Crystal; Symmetry; Case; Method; Upper cut-off frequency enclosing 50% of the integrated spectral thermal conductivity κ(ω) for 100 nm grains [cm⁻¹]; Upper cut-off frequency enclosing 90% of the integrated spectral thermal conductivity κ(ω) for 100 nm grains [cm⁻¹]
monoclinic Cr2Sr5N6; C2/c; for T = 600 K; r2SCAN; 72; 302
cubic CaSrBaSeO6; F-43m; for T = 300 K; r2SCAN; 114; 479
MnAlIrO6; P-31c; at 300 K; r²SCAN+U; 105; 304
orthorhombic CaGaO4B; Ccc2; for T = 300 K; r2SCAN; 59; 196
hexagonal Y3WO9B; P6_3; for T = 300 K; r2SCAN; 63; 254
cubic CrTl2NaF6; Fm-3m; for T = 300 K; r²SCAN+U; 38; 257
CrPSe3S; C2/m; at 300 K; r²SCAN+rVV10; 46; 106
BaAu2SiSe3S; P1; at 600 K; r²SCAN+rVV10; 28; 72
CoCr2Se3S; Cm; at 300 K; r2SCAN; 71; 144
monoclinic GaSi3C3N; Pm; for T = 600 K; r2SCAN; 242; 427
monoclinic Sn2AgAs3; Cc; for T = 600 K; r²SCAN+rVV10; 32; 96
monoclinic HfMn2Se6; C2/m; for T = 600 K; r²SCAN+rVV10; 52; 108
tetragonal Sr2Ba2As2O; I4/mmm; for T = 300 K; r²SCAN+rVV10; 53; 215
monoclinic Ag2TeO5; Cc; for T = 300 K; r2SCAN; 66; 273
orthorhombic erbium chromite (ErCrO3); Pnma; for T = 600 K; r²SCAN+U; 73; 310
hexagonal AlScCO; P6_3mc; for T = 300 K; r2SCAN; 183; 336
orthorhombic In5As3Se3; Pmm2; for T = 600 K; r²SCAN+rVV10; 43; 118
hexagonal LaCl3; P63/m; at 600 K; r²SCAN+rVV10; 54; 162
tetragonal CaBa4F10; I4/m; for T = 300 K; r2SCAN; 51; 122
FrY3F10; Fm-3m; at 600 K; r2SCAN; 50; 192
triclinic magnesium pyroborate (Mg2B2O5); P-1; for T = 600 K; r2SCAN; 126; 343
chalcopyrite beryllium silicon nitride; -; for T = 600 K; r2SCAN; 280; 560
MgGaAlO4; P4122; at 600 K; r2SCAN; 131; 308
monoclinic Ta2Mg3O8; C2/c; for T = 600 K; r2SCAN; 60; 298